DFT (PBEsol) predicts that monoclinic F2LaTe2Y in P2/m, #10 (remark: doubtful: the cell and its end members may not have kept one structure) has an alloy formation enthalpy from the R-3m parent compounds LaTeF and YTeF of 11.48 meV atom⁻¹.